Computed values

At the r²SCAN+U level, BiCdPuO6 (P-31c, No. 163) shows a computed direct gap Eg^dir of 1.64 eV and a computed electronic band gap Eg with SOC included of 1.39 eV. According to DFT (r2SCAN), Sr2AuO2Cl (R-3m) has a computed direct gap Eg^dir of 2.97 eV and a computed electronic band gap Eg with SOC included of 2.81 eV. According to hybrid DFT (HSE06), LiCeP4O12 (C2/c) has a computed direct gap Eg^dir of 4.84 eV. According to hybrid DFT (HSE06), Fr2PaBr6 (Fm-3m) has a computed direct gap Eg^dir of 3.31 eV.